DFT results

tetragonal Ag2TiSiO5 in P4/nmm by r2SCAN -> compression modulus 125 GPa
triclinic ordered Hf0.25Ti0.75O2 in P-1, F substituting for O, Wyckoff position 2i (0.42, 0.63, 0.65) by r2SCAN with HSE06 band edges (remark: further charges may be stable) -> full width at half maximum of the emission band at 300 K for hole capture at charge 0 0.54 eV
triclinic In2CrCl2F2 in P-1 by r2SCAN+U+rVV10 -> mdh* 18 m0, VB effective density of states at 300 K 1.8e+21 cm⁻³, valence-band separation Ev1 − Ev2 within the VBM spin channel 0.60 eV
orthorhombic Ba2WO5 in Pnma, at T = 300 K by r2SCAN -> median vg of heat-carrying phonons along the direction of lowest κ 1.7 km s⁻¹, median lifetime of heat-carrying phonons along the direction of lowest thermal conductivity 5.0 ps
monoclinic CuGaOS in P21/c, electrons by HSE06 + spin-orbit coupling -> thermoelectric power at 900 K and a carrier density of 1e+18 cm⁻³ -454 μV/K, thermoelectric power at 900 K and a carrier density of 1e+19 cm⁻³ -262 μV/K, thermoelectric power at 900 K and a carrier density of 1e+20 cm⁻³ -103 μV/K
rhombohedral Li3Np3RuS8 in R-3m by r2SCAN -> spontaneous magnetization 0.37 T, P(EF) 100 %
trigonal Pa2N2S in P-3m1 by r2SCAN -> net spin moment 0.0 μB/atom
C in Fd-3m, interstitial C next to interstitial C by HSE06 -> binding energy of the complex ((C_i-C_i)^{1+} formed from C_i^{0} + C_i^{1+}, energy cost of separating the pair) 6.23 eV, binding energy of the complex ((C_i-C_i)^{0} formed from C_i^{0} + C_i^{0}, energy cost of separating the pair) 7.01 eV, binding energy of the complex ((C_i-C_i)^{1-} formed from C_i^{1-} + C_i^{0}, energy cost of separating the pair) 6.45 eV